Calculated properties

usovite (Ba2CaMgAl2F14) by DFT (r2SCAN) -> K0 73 GPa
Ba2PdCuAl6 (space group R-3m) by optB88-vdW -> DOS within ~0.4 eV of EF 0.305 states/eV per atom
InSbSe (space group Cm), F on Se's site, site 2a at 0.89 0 0.22 by r2SCAN+rVV10 with HSE06 band edges (remark: further charges may be stable) -> 0–0 transition energy for hole capture starting from charge state -1 0.96 eV, Franck–Condon relaxation energy on hole trapping by the -1 charge state 0.32 eV, average vibrational quantum for hole capture by a center of charge -1 16 meV, lower-bound estimate of the Huang–Rhys parameter S for hole trapping in charge state -1 20.0, crossing-point barrier for nonradiative multiphonon hole capture by the center in charge state -1 0.31 eV, luminescence band maximum for radiative capture of a hole by the defect with charge -1 0.64 eV
BaY (space group No. 194) by hybrid DFT (HSE06) -> DOS within ~0.2 eV of EF 1.462 states/eV per atom
C16H14N4O6 (space group P21/c), O vacancy, site 4e at 0.01 0.25 0.17, in equilibrium with the phases into which the crystal would decompose by r2SCAN+rVV10 with HSE06 band edges -> formation energy for EF in the middle of the band gap 0.79 eV
CaY2O4(1 0 0) (space group No. 62), top layer half a layer of Ca, then O, O, Y, YO, O, O, YO, Y, O, O, 2 Ca and O, from the bulk band edges by DFT (r2SCAN) -> surface ionization energy 4.64 eV
ZnSn (space group No. 194) by DFT (r2SCAN) -> zinc electric field gradient (Vzz) -1.22 ×10²¹ V/m², asymmetry parameter of the electric field gradient at Zn 0.00, magnitude of the Zn quadrupole coupling constant 3.60 MHz, frequency of the uppermost Zn NQR line 1.08 MHz, tin electric field gradient (Vzz) 4.25 ×10²¹ V/m², asymmetry parameter of the electric field gradient at Sn 0.00
CsRhP (space group No. 129) by vdW-DF3-opt2 -> density ρ 4.86 g/cm³, energy above the lowest-energy combination of other phases -8 meV atom⁻¹, density of states at the Fermi level 0.59 per eV per atom
NiPt5Cu4 (space group No. 123) by DFT (r2SCAN) -> Ni magnetic moment 1.09 Bohr magnetons
Nd2S3 (space group No. 62) by Boltzmann equation in the hybrid HSE06 -> off-diagonal share of the lattice thermal conductivity at 300 K in an HSE06 BTE calculation 8.04 %, HSE06 anisotropy ratio (max/min) of the lattice thermal conductivity at 300 K 2.09, κL along the lowest-κL direction (HSE06, 300 K) 1.78 W/m·K, average frequency-normalised phonon broadening at 300 K at the HSE06 level 2.1 %, orientationally averaged κph at T = 300 K from the BTE with HSE06 force constants 2.61 W/m·K [experiment: thermal conductivity 2.26 W/(m K) (α, 300 K, approximate)]
Ag2HgSiSe2S2(0 0 1) (space group No. 5), top layer half a layer of Hg, then Se, from the bulk band edges by hybrid DFT (HSE06) -> surface electron affinity χ 4.52 eV
HT-TiPtGe (space group Pnma), -2.25% biaxial strain in the (001) plane, other dimensions held by DFT (r2SCAN) -> energy difference ΔE with respect to the unstrained lattice 22.08 meV atom⁻¹, half-trace of the in-plane stress tensor (compression negative) -10.31 GPa
Fe4As5O13 (space group No. 2) by DFT (r2SCAN) (remark: not the ground state) -> largest atomic spin magnetic moment 4.019 Bohr magnetons
4H-SiC (space group No. 186), Ga–Si defect pair (Ga_Si–Si_C) by DFT (r2SCAN) (remark: Ga_Si–Si_C can rearrange into a lower defect) -> binding energy (Ga_Si′ + Si_C^{•} -> (Ga_Si-Si_C)^{×}, positive = bound) 0.83 eV, binding energy (Ga_Si′ + Si_C^{×} -> (Ga_Si-Si_C)′, positive = bound) -0.19 eV
Ba2CuO4 (space group No. 139) by DFT (r2SCAN) -> wavelength of the dip in reflectivity 580 nm, dip reflectance 38 %
Ca5CuO6(1 1 1) (space group No. 12), top layer Ca2O2, then CaCuO2, from the bulk band edges by DFT (r2SCAN) -> surface ionization energy 3.38 eV
RbK3As2O5 (space group No. 8) by DFT (r2SCAN) -> hole effective mass at 16° from the a axis 2.9 m_e, mh at 16° to the (001) plane normal 5.4 m_e, hole effective mass along b 9.7 m_e
(HfO2)0.58(SiO2)0.29(TiO2)0.13 glass by r2SCAN+rVV10 (remark: a learned potential made the glass; this method failed its lab check; its conductivities tend to be low) -> AF thermal conductivity at 100 K 0.344 W/m·K, AF thermal conductivity at 150 K 0.474 W/m·K, AF thermal conductivity at 200 K 0.572 W/m·K, AF thermal conductivity at 250 K 0.645 W/m·K, AF thermal conductivity at 400 K 0.771 W/m·K, AF thermal conductivity at 500 K 0.813 W/m·K
V5S8 (space group No. 149) by r2SCAN+rVV10 -> modulus of rigidity 50.6 GPa, tensile modulus 122 GPa, density ρ 4.04 g/cm³, bulk modulus 64.4 GPa [experiment: V5S8 (C2/m): density 3.9 g/cm³ (single crystal, F2/m setting, measured density)]
orpiment (As2S3) (space group P21/c), electrons by HSE06 + spin-orbit coupling -> thermopower at 900 K for a doping level of 1e+18 cm⁻³ -746 uV/K, thermopower at 900 K for a doping level of 1e+19 cm⁻³ -548 uV/K, thermopower at 900 K for a doping level of 1e+20 cm⁻³ -350 uV/K, thermopower at 900 K for a doping level of 1e+21 cm⁻³ -155 uV/K
ZrCu9In2 (space group No. 166) by DFT (r2SCAN) -> C11 203 GPa, C12 106 GPa, C13 99.9 GPa, C33 201 GPa, C44 43.6 GPa, C14 10.3 GPa
RbCu4F8 (space group No. 12) by r2SCAN+U -> calculated energy gap for the semiconducting spin direction 3.68 eV
CaAg4In (space group No. 216) by DFT (r2SCAN) -> calcium electric field gradient (Vzz) 0.00 ×10²¹ V/m², silver electric field gradient (Vzz) -8.25 ×10²¹ V/m², asymmetry parameter of the electric field gradient at Ag 0.00, indium electric field gradient (Vzz) 0.00 ×10²¹ V/m²
SrCaSn (space group No. 62), Sn interstitial by r2SCAN with HSE06 band edges -> 0–0 transition energy for hole capture starting from charge state 0 0.40 eV, Franck–Condon relaxation energy on hole trapping by the 0 charge state 0.12 eV, luminescence band maximum for radiative capture of a hole by the defect with charge 0 0.28 eV, emission linewidth at 300 K for hole capture by the 0 charge state 0.18 eV
TiOBr (space group No. 59) by r2SCAN+U+rVV10 -> effective mass of holes in the a direction 1.8 m_e, hole effective mass along b 5.7 m_e, mh* along c 10 m_e
Ni5Au3 (space group Cmmm) by DFT (PBEsol) -> formation enthalpy 0.11 eV atom⁻¹
FePt5Ga2 (space group Cmmm), (110) surface by DFT (r2SCAN) -> surface energy σ 1.66 J/m²
Y3Te2Se (space group C2/m) by hybrid DFT (HSE06) -> calculated band gap 0.00 eV
YIn2PuSe4 (space group No. 10) by r2SCAN+rVV10 -> mh at 8° to the (001) plane normal 0.25 m_e, hole effective mass at 8° from the a axis 0.65 m_e, hole effective mass along b 0.75 m_e
W2Ru3Ir3 (space group No. 6) by DFT (r2SCAN) -> Drude plasma frequency 4.80 eV, RMS Fermi velocity 5.65 ×10⁵ m/s, bulk resistivity × electron mean free path 13.0 ×10⁻¹⁶ Ω m², plasma frequency along the direction where it is lowest 4.76 eV, largest principal value of ωp 4.84 eV, resistivity × MFP along the best axis 12.5 ×10⁻¹⁶ Ω m²
Nb3Au2 (space group I4/mmm), (101) surface, ending in half a plane of Nb over Au, Nb and Nb by DFT (r2SCAN) -> workfunction 4.03 eV
Mg3ZnV2O8 (space group No. 166) by MACE-MPA-0 (machine-learned potential) -> K0 155 GPa